{"formula": "defect chalcopyrite ZnGa₂Te₄", "xc": "r2SCAN", "n_o": 3.004, "refractive index for polarisation parallel to the c-axis": 3.028}
{"formula": "Ca3 O7 Si2", "sg": "No. 46", "xc": "r2SCAN", "n_a": 1.678, "n (E ∥ b)": 1.675, "refractive index for polarisation parallel to the c-axis": 1.674, "lab value": "refractive index 1.65 (kilchoanite, at 589 nm, greatest principal value)"}
{"formula": "Ge2 S2 Te1", "sg": "No. 9", "xc": "r2SCAN", "refractive index for light polarized at θ = 10° from z and φ = 0° from x": 2.237, "refractive index for light polarized at θ = 80° from z and φ = 180° from x": 2.509, "n (E ∥ b)": 2.806}
{"formula": "NaNbS6", "sg": "Cc", "xc": "r2SCAN", "refractive index for light polarized at θ = 85° from z and φ = 0° from x": 2.237, "n (E ∥ b)": 2.266, "refractive index for light polarized at θ = 5° from z and φ = 180° from x": 2.735}
{"formula": "W3MoSe6S2", "sg": "P3m1", "xc": "r2SCAN", "n_o": 3.821, "refractive index for polarisation parallel to the c-axis": 2.490}
{"formula": "S2 Sb2 Te1", "sg": "No. 160", "xc": "r2SCAN", "n_o": 4.952, "refractive index for polarisation parallel to the c-axis": 3.561}
{"formula": "C₃H₄AgN₃", "sg": "No. 33", "xc": "r2SCAN", "n_a": 1.826, "n (E ∥ b)": 1.854, "refractive index for polarisation parallel to the c-axis": 1.648}
{"formula": "Ca2 Ga1 In1 O5", "sg": "No. 36", "xc": "r2SCAN", "n_a": 1.955, "n (E ∥ b)": 1.920, "refractive index for polarisation parallel to the c-axis": 1.914}
{"formula": "As1 O7 P2", "sg": "No. 1", "xc": "r2SCAN", "refractive index for light polarized at θ = 68° from z and φ = 106° from x": 1.687, "refractive index for light polarized at θ = 41° from z and φ = −137° from x": 1.742, "refractive index for light polarized at θ = 57° from z and φ = 1° from x": 1.760}
{"formula": "Ag2 Ba1 S1 Se3 Si1", "sg": "No. 8", "xc": "r2SCAN and r2SCAN+rVV10", "refractive index for light polarized at θ = 86° from z and φ = 180° from x": 2.380, "refractive index for light polarized at θ = 4° from z and φ = 0° from x": 2.596, "n (E ∥ b)": 2.612}
{"formula": "O15 Rb2 Si6 Ti1", "sg": "No. 9", "xc": "r2SCAN", "refractive index for light polarized at θ = 85° from z and φ = 180° from x": 1.612, "n (E ∥ b)": 1.620, "refractive index for light polarized at θ = 5° from z and φ = 0° from x": 1.641}
{"formula": "Lu3TaO7", "sg": "C2221", "xc": "r2SCAN", "n_a": 2.082, "n (E ∥ b)": 2.090, "refractive index for polarisation parallel to the c-axis": 2.037}